formula & symmetry & theory & remark & result \\
\hline
monoclinic strontium yttrium tin nitride Sr$_{2}$YSnN$_{3}$ & P2$_{1}$/m, #11 & r²SCAN & - & ρ 5.26 g/cm^3; ΔE vs. competing phases 61 meV/atom; atomization energy per atom 4.63 eV atom⁻¹ \\
WGa9 & Cm & r²SCAN & - & ρ 6.91 g/cm^3; ΔE vs. competing phases 73 meV/atom; atomization energy per atom 3.32 eV atom⁻¹; N(E$_{F}$) 0.15 per eV per atom \\
hexagonal strontium nickel zinc arsenide Sr$_{2}$NiZn$_{2}$As$_{3}$ & P6$_{3}$/mmc, #194 & r²SCAN & - & ρ 5.56 g/cm^3; ΔE vs. competing phases 42 meV/atom; atomization energy per atom 3.29 eV atom⁻¹; N(E$_{F}$) 0.31 per eV per atom \\
amorphous Sn55Al38Ge7 oxide & - & r2SCAN+rVV10 & a learned potential made the glass & mass density 5.472 g/cm^3; E-modulus 143.576 GPa; average cation coordination number 5.420; average bond length d$_{avg}$ 1.974 angstrom; per-atom formation energy -2.237 eV atom⁻¹ \\
orthorhombic titanium zinc germanide Ti$_{2}$Zn$_{5}$Ge & Pbam, #55 & r²SCAN & - & ρ 7.03 g/cm^3; ΔE vs. competing phases -29 meV/atom; atomization energy per atom 2.90 eV atom⁻¹; N(E$_{F}$) 0.38 per eV per atom \\
tetragonal Mn$_{3}$Pt intermetallic & P$\bar{4}$m2, #115 & r²SCAN & - & ρ 10.25 g/cm^3; atomization energy per atom 4.31 eV atom⁻¹; N(E$_{F}$) 0.59 per eV per atom \\
orthorhombic hafnium zirconium nitride HfZr$_{3}$N & Pmn2$_{1}$, #31 & r²SCAN & - & ρ 8.06 g/cm^3; ΔE vs. competing phases 17 meV/atom; atomization energy per atom 6.47 eV atom⁻¹; N(E$_{F}$) 0.61 per eV per atom \\
tetragonal Hf$_{3}$Tc$_{2}$Pd intermetallic & P4/mmm, #123 & r²SCAN & - & ρ 13.25 g/cm^3; ΔE vs. competing phases -23 meV/atom; atomization energy per atom 6.62 eV atom⁻¹; N(E$_{F}$) 0.26 per eV per atom \\